orthorhombic Ba3Ge2Si in #62 was studied in r²SCAN, where its states at the Fermi level per eV per atom of its element (Ba 5d) equals 0.35, its states at the Fermi level per eV per atom of its element (Ge 4s) equals 0.013, its states at the Fermi level per eV per atom of its element (Ge 4p) equals 0.44 and its states at the Fermi level per eV per atom of its element (Si 3p) equals 0.24. Within r²SCAN, tetragonal Ti2VIr2CuAl2 in #115 is found to have a nearest neighbours (Cu–Al) of 2.61 Å, a nearest neighbours (Ir–Al) of 2.61 Å, a nearest neighbours (Ti–Ir) of 2.64 Å and a nearest neighbours (Ti–V) of 2.64 Å. LaCo3Cu2 in P6/mmm was studied in r²SCAN, where its mean interband ε2 from 800 to 2500 nm equals 33. Within r²SCAN, Ca3Au2Ga7 in R-3m is found to have an interband ε2 (0.5 eV) of 91, an interband ε2 (0.75 eV) of 54, an interband ε2 (1 eV) of 35, an interband ε2 (1.25 eV) of 34, an interband ε2 (1.5 eV) of 31 and an interband ε2 (2 eV) of 22. Within HSE, monoclinic Ir2SnP2Te in #7 is found to have a calculated band gap of 0.53 eV. Within r²SCAN+rVV10, monoclinic (NH4)2PaF7 in #14 is found to have an energy above hull of 0.0 meV/atom, a cohesive energy of 4.35 eV/atom, a density of 4.11 g/cm³ and a formation energy with spin-orbit coupling of -2.061 eV/atom. A dilute As impurity in tetragonal LaRh2Ge2 in #139 was studied in r²SCAN (remark: it replaces Ge), where its heat of solution at saturation equals 0.62 eV and its change of volume equals -0.7 Å³ per solute atom. Within HSE, monoclinic Hg3PI3 in #6 is found to have a calculated least direct gap of 1.62 eV, a calculated band gap with spin-orbit coupling of 1.45 eV and a calculated least direct gap with spin-orbit coupling of 1.45 eV. Within r²SCAN with HSE06 band edges, interstitial indium in trigonal Bi2In4S9 in #165 (at the chemical potential limit most favorable to the defect) (remark: further charges may be stable) is found to have a formation energy with Fermi level at valence band top (charge +3) of -2.48 eV and a formation energy with Fermi level at valence band top (charge +1) of 0.37 eV. tetragonal La2MnPd3As4 in #115 was studied in r²SCAN, where its mean Bader basin volume (La) equals 22.0 Å³, its mean Bader basin volume (Mn) equals 13.8 Å³, its mean Bader basin volume (Pd) equals 19.1 Å³ and its mean Bader basin volume (As) equals 20.9 Å³. Within r²SCAN, the 193Ir Mössbauer spectrum of orthorhombic Y2Ir2Al in #71 is found to have an isomer shift against Ir metal (Ir) of 1.38 mm/s. Within PET-OMAD-S (machine-learned potential), tetragonal SnCd4Se5 in #82 is found to have a lowest optical phonon at the zone centre (negative if imaginary) of 40.93 cm⁻¹. tetragonal GeO2 (under +3.6% shear between [001] and [100]) was studied in GGA-PBEsol (remark: without LO-TO splitting), where its highest zone-center phonon frequency equals 818 cm⁻¹. Experiment gives unstrained GeO2 (rutile, P42/mnm) a highest zone-centre phonon of 870 cm⁻¹ (single crystal, B2g, Raman). The (10-11) surface of Ba2SH2 in P-3m1 (10.2 Å film) was studied in r²SCAN, where its surface ionization energy equals 3.13 eV. Within r²SCAN, hexagonal AgAuAl2O4 in #187 is found to have a highest phonon frequency of 818 cm-1, a highest longitudinal phonon frequency at gamma of 818 cm-1, a mean phonon frequency of 386 cm-1, a Debye temperature of the mean phonon frequency of 741 K, a widest phonon gap of 0 cm-1 and a zero point energy of 71.8 meV/atom. P in place of Si at the interface of SiO2 on Si(001), abrupt model (1.69×10¹⁴ per cm²) was studied in HSE (remark: energies inside the oxide are probably several eV too high; an idealized interface; this method failed its lab check), where its energy relative to the main interface site (in place of Si, in the interior of Si) equals 0.19 eV, its energy relative to the main interface site (in place of Si, in the second atomic layer of Si) equals 0.00 eV and its energy relative to the main interface site (in place of Si, in the interior of SiO2) equals 4.59 eV. Within r²SCAN, monoclinic Gd2NbO5 in #14 is found to have a calculated least direct gap of 0.60 eV. Within HSE, hexagonal ordered Ti2CS0.5Se0.5 in #187 is found to have a calculated band gap of 0.00 eV. SbPSe4 in C2/m was studied in r²SCAN+rVV10, where its net magnetic moment equals 0.00 μB per atom. Within r²SCAN, rhombohedral Mg2MnAl3S8 in #166 (for T = 600 K) (remark: metallic, and in good metals electrons carry most of the heat; the lattice part leaves out scattering by electrons, so may be too high) is found to have a lattice thermal conductivity within one 100 nm grain (a) of 2.6 W/(m K), a lattice thermal conductivity within one 100 nm grain (b) of 2.6 W/(m K) and a lattice thermal conductivity within one 100 nm grain (c) of 2.4 W/(m K). a film of cubic YH2(110) on cubic SrTiO3(100) was studied in r²SCAN+rVV10 (remark: this method failed a lab check: work of separation), where its work of separation equals 1.69 J/m². Rb3TiF6 in P-1 was studied in r²SCAN+U, where its energy above hull equals 0.0 meV/atom and its density equals 3.69 g/cm³. Within r²SCAN, monoclinic KHfTi2N4 in #11 is found to have a net magnetic moment of 0.00 μB per atom. Within r²SCAN, orthorhombic V3W2Mo3 in #71 is found to have a formation energy of -0.10 eV per atom.